DFT results

compound & space group & case & method & remark & result \\
\hline
Mg2La2Sb2O & I4/mmm & - & r²SCAN & - & volume 23.5 Å^3/atom \\
R$\bar{3}$m KNdTe$_2$(10$\bar{1}$4) on a F$\bar{4}$3m DyNiSb(110) substrate & - & - & r²SCAN+rVV10 with HSE06 band edges & 4f levels left out & valence band discontinuity ΔE$_v$ (positive if higher in KNdTe$_2$) -1.26 eV; conduction band discontinuity ΔE$_c$ (positive if higher in KNdTe$_2$) -0.107 eV \\
tetragonal Sr$_2$Ir$_4$ZnSb$_3$ (strontium iridium zinc antimonide) & #115 & - & r²SCAN & - & free-carrier plasma energy without interband screening 3.33 eV; minimum unscreened ħω_p over polarizations 2.60 eV; lowest bulk plasmon energy 13.74 eV; plasmonic figure of merit −ε′/ε″ at 633 nm 0.05; α$_s$ (opaque sample) 45 %; luminous transmittance T$_{lum}$ for a 10 nm thin film 29 % \\
tetragonal Zr$_5$Ge$_4$ (zirconium germanide) & #92 & (1 0 0)-oriented surface, top layer Ge, then half a layer of Zr and Ge & r²SCAN & - & work function φ 3.96 eV \\
orthorhombic Ti-Pd-Al compound TiPd$_3$Al & #63 & - & r²SCAN & - & Ti 3d PDOS per atom integrated over occupied states 2.7; occupied Ti 3d band centre relative to E$_F$ -2.45 eV; Pd 4d PDOS per atom integrated over occupied states 9.3; occupied Pd 4d band centre relative to E$_F$ -3.54 eV; Al 3p PDOS per atom integrated over occupied states 2.4; occupied Al 3p band centre relative to E$_F$ -3.41 eV \\
tetragonal Ba$_2$Al$_4$Si$_3$Sn & #115 & - & HSE06 & - & wavenumber of the lowest-lying optical phonon at the Brillouin zone centre (negative if imaginary) 56.95 cm⁻¹ \\
cubic Fe$_2$Sc$_2$O$_7$ (iron scandium oxide) & #227 & - & HSE06 & - & largest absolute integrated magnetization in any Fe atomic sphere 3.61 μB \\
monoclinic C$_{10}$H$_{22}$MgO$_2$ & #15 & - & r²SCAN+rVV10 & - & avg. on-site spring constant k of Mg 163 N/m; avg. on-site spring constant k of H 218 N/m; avg. on-site spring constant k of C 745 N/m; avg. on-site spring constant k of O 445 N/m \\
MgMnGeO4 & Pnma & - & HSE06 & - & largest absolute integrated magnetization in any Mn atomic sphere 4.25 μB \\
cubic scandium(III) oxide & - & Mo$_{\mathrm{i}}$ & DD-RSH-CAM & further charges may be stable & transition level (6+/5+) above E$_v$ 1.27 eV; transition level (6+/5+) below E$_c$ 6.02 eV; transition level (5+/4+) above E$_v$ 1.80 eV; transition level (5+/4+) below E$_c$ 5.49 eV; transition level (4+/3+) above E$_v$ 2.19 eV; transition level (4+/3+) below E$_c$ 5.09 eV \\
rhombohedral CaAlC (calcium aluminum carbide) & #166 & - & r²SCAN+rVV10 & - & ratio of absorption cross-section to particle volume for a small sphere suspended in water at wavelengths of 400 to 700 nm 13 μm²/μm³; ratio of absorption cross-section to particle volume for a small sphere suspended in water at wavelengths of 700 to 1350 nm 15 μm²/μm³ \\
rhombohedral NbO$_4$SeF & #146 & - & r²SCAN+rVV10 & - & volumetric mass density 3.36 g/cc; ΔE vs. competing phases 52 meV per atom; E$_{coh}$ 5.16 eV per atom \\
monoclinic nickel(II) oxalate & #14 & - & HSE06 & - & largest absolute integrated magnetization in any Ni atomic sphere 1.72 μB \\
tetragonal Mg-Zr-Cu compound MgZr$_2$Cu & #99 & - & r²SCAN & - & average volume of magnesium atoms by Bader partitioning 8.8 Å³; average volume of zirconium atoms by Bader partitioning 23.2 Å³; average volume of copper atoms by Bader partitioning 24.5 Å³ \\
monoclinic K$_3$PmCl$_6$ (potassium promethium chloride) & #14 & - & r²SCAN+rVV10 shifted to the HSE06 gap & - & n(0) 1.62; high-frequency dielectric constant ε$_∞$ 2.63; RI at 589 nm 1.64; optical anisotropy Δn in the long-wavelength limit 0.006; Δn at 589 nm 0.006; V$_d$ 43 \\
tetragonal Lu-Pt-In compound Lu$_2$Pt$_2$In & #127 & on the lattice of Y2Pt2In & r²SCAN+SOC & doubtful & density of states N(E) averaged over approximately E$_F$ ± 0.2 eV 0.509 states/eV per atom \\
orthorhombic Ba$_5$As$_2$OS & #36 & hole transport & HSE06+SOC & - & thermopower S with 1e+18 carriers/cm³ at 900 K 562 μV K⁻¹; thermopower S with 1e+19 carriers/cm³ at 900 K 371 μV K⁻¹; thermopower S with 1e+20 carriers/cm³ at 900 K 186 μV K⁻¹; thermopower S with 1e+21 carriers/cm³ at 900 K 71 μV K⁻¹ \\
L12 Pt$_3$Mn & #221 & - & r²SCAN & - & volumetric mass density 17.80 g/cc; ΔE vs. competing phases -41 meV per atom; E$_{coh}$ 5.58 eV per atom; Fermi-level density of states 0.72 per eV per atom \\
RTA (rubidium titanyl arsenate) & - & - & r²SCAN & - & splitting of the top two valence bands 0.00 eV \\
triclinic Zn$_2$FeP$_2$O$_8$ & #2 & - & r²SCAN+U & - & magnetic moment 0.31 μ_B/atom \\
In3GaN4 & Cm & Ga on In's site, site 2a at 0 0 0, in equilibrium with the phases into which the crystal would decompose & r²SCAN with HSE06 band edges & - & formation energy (E$_F$ = E$_g$/2) 0.01 eV \\
monoclinic Ti-Zn compound TiZn$_{13}$ & #12 & - & r²SCAN & - & ω$_p$ 4.43 eV; root-mean-square Fermi velocity 6.03 ×10⁵ m/s; product of resistivity and mean free path 17.3 ×10⁻¹⁶ Ω m²; minimum plasma frequency 3.90 eV; Drude plasma energy (maximum over directions) 4.81 eV; resistivity–mean free path product along the best axis 15.4 ×10⁻¹⁶ Ω m² \\
monoclinic Na$_4$Be$_3$O$_5$ (sodium beryllium oxide) & #15 & - & r²SCAN & - & electron effective mass in a direction tilted 12 degrees from the perpendicular to the ab plane 0.45 m_e; electron effective mass m$_e$* at 12° from a 0.49 m_e; m$_e$* along b 0.59 m_e \\
RbCa2Cl5 & Immm & +2.4% shear strain between [010] and [100] & PBEsol & - & wavenumber of the lowest-lying optical phonon at the Brillouin zone centre (negative if imaginary) 39.13 cm⁻¹ \\
Ti2Pd3 & Cmcm & (100) surface, 21.1 Å film & HSE06 & - & work function φ 4.83 eV \\
RbLuZnO3 & Cmcm & - & r²SCAN & - & m$_e$*[001] 0.36 m_e; electron effective mass along [100] 0.38 m_e; m$_e$* along b 0.43 m_e \\
monoclinic V$_2$MgO$_2$F$_8$ & #12 & - & LDA+U & - & computed electronic band gap 3.56 eV \\
CaTe & P63/mmc & at 1.5 GPa & PBEsol & - & wavenumber of the lowest-lying optical phonon at the Brillouin zone centre (negative if imaginary) 89.54 cm⁻¹; average high-frequency dielectric constant 6.954; zero-frequency electronic refractive index (directional average) 2.637; birefringence (n$_e$ − n$_o$) -0.003 \\
rhombohedral Ga$_3$In$_2$P$_4$Sb & #160 & - & r²SCAN & without LO-TO splitting & top zone-centre optical mode 368 cm⁻¹ \\
orthorhombic CsErCdTe$_3$ (cesium erbium cadmium telluride) & #63 & - & HSEsol & 4f levels left out & computed smallest direct gap 2.18 eV; computed fundamental gap including spin–orbit effects 1.85 eV \\
monoclinic C$_{13}$H$_{19}$NO$_7$ & #4 & - & r²SCAN+rVV10 & - & volume 8.3 Å^3/atom \\
trigonal dimolybdenum carbide & #162 & - & r²SCAN+DMFT at 600 K with a fixed double counting & - & magnetic-ion contribution to the states at the poorer edge of the DMFT gap (0 if there is no gap or a wide band sets it) 0.00 % \\